Task: estimate the r2SCAN+rVV10 result for Im-3m K(110) on a P-3m1 Ge2As2Te5(0001) substrate.
Answer: shortest distance across 3.36 Å and interface dipole -1.70 eV

Q: What does r2SCAN+SOC give for Ca2AgCoN2 (space group Pmmm)?
A: The orbital moments (spins along b, Co) is 0.066 μB and the orbital moments (spins along c, Co) is 0.058 μB.

Task: estimate the PET-OMAD-S (machine-learned potential) result for Al6PAs5 (space group Cm).
Answer: energy of formation -0.45 eV/atom

Q: What does PBEsol give for Hf3IrCu2Al3 (space group P-62m) (at 12 GPa)?
A: The volume is 15.1 Å³/atom.

Q: What does EAM (force field) give for tetragonal intermetallic W2Pt6Cu3Ag (space group I4mm)?
A: The transverse speed of sound in a polycrystal is 1.704 km/s and the elastic Debye temperature is 234.8 K.

Q: What does r2SCAN+U give for triclinic NiMn2Fe3(PO4)6 (space group P1)?
A: The energy above hull is 80 meV/atom and the density is 3.52 g/cm³.

Task: estimate the r2SCAN with HSE06 band edges result for N on C's site in Ho2Si4CN6 (space group P21/c) (in the growth that favours it most).
Answer: formation energy with Fermi level in mid gap -0.12 eV

Task: estimate the r2SCAN result for Hf4CoZn3 (space group P4/mmm).
Answer: interband ε2 (3 eV) 16 and interband ε2 (5 eV) 8.6

Task: estimate the PBE0 result for monoclinic Pb2Ti4O9F2 (space group C2/m) (-1% (010) biaxial strain).
Answer: theoretical smallest direct gap 4.775 eV

Task: estimate the r2SCAN result for Na2TiO3 (space group C2/c).
Answer: gap slope with pressure 9.4 meV/GPa, theoretical gap slope with log volume -0.71 eV, theoretical least direct gap slope with log volume -0.95 eV and hydrostatic bulk modulus 75.4 GPa

Task: estimate the r2SCAN+U shifted to the HSE06 gap result for rhombohedral RaMnF6 (radium manganese fluoride) (space group R-3m).
Answer: refractive index at 589 nm (across c) 1.65 and refractive index at 589 nm (along c) 1.67

Q: What does r2SCAN+U give for tetragonal chromium oxide trifluoride (CrOF3) (space group P4_1)?
A: The net moment is 0.20 μB/atom.

Q: What does r2SCAN+rVV10 give for monoclinic Rb3PaPu2S6 (rubidium protactinium plutonium sulfide) (space group C2/m)?
A: The theoretical band gap with spin-orbit coupling is 0.00 eV.

Task: estimate the r2SCAN+rVV10 with HSE06 band edges result for P6_3/mcm Ti5Si3(10-10) deposited on Pbca HfO2(010) (remark: this method failed a lab check: a barrier's change between two metals on one substrate).
Answer: electron barrier 0.94 eV and hole barrier 5.07 eV

Q: What does r2SCAN give for monoclinic Ag2PbGaF8 (silver lead gallium fluoride) (space group P2/m)?
A: The electrons per atom (filled shells, Ga 4s) is 0.4, the band centre from the valence band top (filled shells, Ga 4s) is -6.61 eV, the electrons per atom (filled shells, Ga 4p) is 0.6, the band centre from the valence band top (filled shells, Ga 4p) is -4.73 eV, the electrons per atom (filled shells, F 2p) is 5.6 and the band centre from the valence band top (filled shells, F 2p) is -3.45 eV.

Task: estimate the r2SCAN result for tetragonal Ca2Ni4As3P (space group P-4m2).
Answer: field gradient Vzz (Ca) 0.28 ×10²¹ V/m², field gradient's asymmetry (Ca) 0.16, quadrupole coupling size (Ca) 0.273 MHz, highest NQR line (Ca) 0.058 MHz, field gradient Vzz (P) -5.00 ×10²¹ V/m² and field gradient's asymmetry (P) 0.00

Q: What does HSE06 give for orthorhombic Ti3SiGe (space group Cmcm)?
A: The lowest optical phonon at the zone centre (negative if imaginary) is 76.07 cm⁻¹.

Q: What does r2SCAN give for the Sc_{Rh}^× defect (14-fold site) in tetragonal Sc2VRh5B2 (scandium vanadium rhodium boride) (space group P4/mbm) (simulation box of 40 atoms)?
A: The density of states within about 0.4 eV of the Fermi level is 0.406 states/eV per atom, the spin polarisation near the Fermi level is 32.37 %, the net spin moment of the cell is 6.384 μB and the largest spin moment on one atom is 1.472 μB.

Q: What does LDA give for MgZnO2 (space group I41/amd) (at 5 GPa)?
A: The volume is 9.0 Å³/atom.

Q: What does optB88-vdW give for rhombohedral CsAcSeTe (space group R3m)?
A: The theoretical band gap is 1.90 eV.

Task: estimate the r2SCAN+rVV10 with HSE06 band edges result for the O_{Cl} defect in monoclinic octachloronaphthalene (C10Cl8) (space group P2_1/c) (Wyckoff 4e, x = 0.25, y = 0.57, z = 0.26, equilibrated with the competing phases the compound would decompose into).
Answer: formation energy with Fermi level in mid gap 1.11 eV

Task: estimate the r2SCAN result for orthorhombic intermetallic Ca2Ir2Pt (space group Immm).
Answer: states at Fermi level with spin-orbit coupling 0.44 per eV per atom and cohesive energy with spin-orbit coupling 5.04 eV/atom

Q: What does r2SCAN give for Ba5Sr2In5 (space group R-3m)?
A: The plasma frequency is 1.64 eV, the rms Fermi velocity is 2.45 ×10⁵ m/s, the resistivity times mean free path is 49.1 ×10⁻¹⁶ Ω m², the lowest plasma frequency is 1.57 eV, the highest plasma frequency is 1.67 eV and the resistivity times mean free path along best axis is 47.6 ×10⁻¹⁶ Ω m².

Q: What does r2SCAN give for spinel cadmium chromium selenide?
A: The energy above hull is 0.0 meV/atom, the cohesive energy is 3.43 eV/atom and the density is 5.60 g/cm³.
Experiment gives it a density of 5.68 g/cm³ (spinel).

Q: What does HSE06 give for trigonal Hf2Ti2As (hafnium titanium arsenide) (space group P-3m1)?
A: The lowest optical phonon at the zone centre (negative if imaginary) is 80.75 cm⁻¹.

Task: estimate the BEEF-vdW result for the Va_{Co}^× defect in monoclinic intermetallic Ti4CoBi2 (space group C2/c) (simulation box of 28 atoms).
Answer: density of states within about 0.4 eV of the Fermi level 1.145 states/eV per atom

Task: estimate the r2SCAN+rVV10 result for Sr2CaAs2 (space group P-3m1).
Answer: bulk modulus 41 GPa

Task: estimate the PBEsol+DMFT result for the Va_{Au}^× defect in tetragonal intermetallic TiAu2Ga (space group P4/mmm) (simulation box of 32 atoms).
Answer: largest lasting moment of a d shell in the paramagnet 0.519 μB and largest instantaneous moment of a d shell 1.700 μB

Q: What does r2SCAN give for orthorhombic LiAg3F4 (lithium silver fluoride) (space group Pmn2_1)?
A: The energy above hull is 73 meV/atom, the cohesive energy is 3.30 eV/atom and the density is 5.65 g/cm³.

Q: What does r2SCAN give for monoclinic BiIr4S8 (bismuth iridium sulfide) (space group C2/m)?
A: The colour CIELAB (L*) is 73, the colour CIELAB (a*) is -1, the colour CIELAB (b*) is 0.00 and the colour CIELAB (C*) is 1.

Q: What does r2SCAN with HSE06 band edges give for the O_{F} defect in hexagonal Rb2ThF6 (rubidium thorium fluoride) (space group P-62m) (Wyckoff position 3f (0.22, 0, 0))?
A: The transition level above valence band (+2/+1) is 0.80 eV, the transition level below conduction band (+2/+1) is 7.93 eV, the transition level above valence band (+1/0) is 1.91 eV, the transition level below conduction band (+1/0) is 6.81 eV, the transition level above valence band (0/-1) is 3.90 eV and the transition level below conduction band (0/-1) is 4.82 eV.

Task: estimate the PBEsol result for Fe substituting for Mn (15-fold site) in Mn5Si3 (space group P63/mcm) (1 in 20).
Answer: lattice constant a 6.659 Å, lattice constant c 4.525 Å, mean distance from the doped site to its 15 nearest neighbours 2.654 Å and change in volume per atom -0.132 %